* dysprosium rhenium boride DyReB₄ [Pbam]: r²SCAN mean Bader basin volume V_Bader of Dy 13.5 Å^3, mean Bader basin volume V_Bader of Re 14.5 Å^3, mean Bader basin volume V_Bader of B 8.5 Å^3
* TiSn2O4 [P42/mbc]: r²SCAN shifted to the HSE06 gap theoretical optical absorption onset relative to E_g 0.06 eV, direct optical absorption onset E_onset at 10 μm⁻¹ 2.90 eV, direct optical absorption coefficient α at λ = 589 nm 1.5 per μm, photovoltaic efficiency limit of a 0.5 μm film from direct optical transitions 17.8 %
* rubidium lithium thorium sulfide Rb₂Li₂ThS₄ [C2/m]: r²SCAN+rVV10 distance between the nearest lithium and sulfur atoms 2.44 Å, distance between the nearest thorium and sulfur atoms 2.78 Å, distance between the nearest rubidium and sulfur atoms 3.38 Å
* barium palladium gold antimonide Ba₂Pd₃AuSb₄ [P4̄m2]: r²SCAN+rVV10 ε_2^inter(3 eV) 8.6, ε_2^inter(5 eV) 7.6
* hafnium silicide Hf₃Si₂ [P4/mbm], -0.5% biaxial strain parallel to (001): MS-PBEl theoretical energy gap 0.00 eV
* K₄(H₃AsO₄)(HSO₄)₂(SO₄) [P1̄]: r²SCAN E_hull 0.0 meV per atom, cohesion energy 4.11 eV/atom, calculated density 2.47 g/cm3
* NiPS₄ [C2/m]: r²SCAN+rVV10 theoretical E_g (monolayer) 0.00 eV
* Cd₄S₃O [P4̄3m]: r²SCAN E_form -0.85 eV/atom
* barium hafnium selenide Ba₃Hf₂Se₇ [I4/mmm], positive charge carriers (holes): r²SCAN + spin-orbit coupling (remark: The undoped crystal's own electrons and holes change the coefficient by 10 μV/K or more up to 10¹⁸ per cm³ at 600 K and up to 10¹⁹ at 900 K, and the second set's often at heavier doping and lower temperature too. Those values, of which some even have their sign reversed, hang on the gap, and on giving electrons and holes the same relaxation time. r2SCAN usually makes a gap too narrow. HSE06 gives these bands a gap of 0.94 eV) max. power factor/τ (Seebeck magnitude ≥ 100 μV/K, T = 300 K) 4.8 ×10¹⁰ W/(m K² s)
* mercury beryllium sulfide Hg₃BeS₄ [Pmn2₁]: r²SCAN+rVV10 E_form -0.44 eV/atom
* Hf-Co-Cu compound Hf₃Co₈Cu [R3m], V_Co (q = 0), 9b site (0.17, 0.83, 0.9), under Co-rich conditions: r²SCAN energy of formation with atoms fixed at their unrelaxed positions 1.78 eV, change in total magnetic moment -0.7 μB
* Cd₂OSe [P3m1], P = 1 GPa: r²SCAN (remark: without LO-TO splitting) highest phonon wavenumber at q = 0 (without LO–TO splitting) 418 1/cm
* silver bismuth fluoride AgBi₂F₈ [C2/m]: r²SCAN effective mass of holes in the c direction 2.5 m₀, m_h* (∥ b) 2.6 m₀, effective hole mass m_h along the reciprocal axis a* 34 m₀
* InCu2SnBi [C2/m]: r²SCAN calculated density 8.640 g/cm3, ⟨d_NN⟩ 2.662 Å, unit cell dimension a 13.59 Å, b-axis lattice constant 4.301 Å, lattice parameter c 9.686 Å, conventional unit-cell parameter β 129.3 degrees
* orthorhombic perovskite LaCrO₃(121) surface, outermost layer 4 O, subsurface O, from the bulk band edges: HSE06 surface IP 6.35 eV
* ZnAl₂O₄(110) [Fd3̄m] on top of MgAl₂O₄(110) [Fd3̄m]: r²SCAN+rVV10 work of separation W_sep 4.82 J m⁻², shortest distance across the interface 1.91 Å, interfacial dipole energy 1.07 eV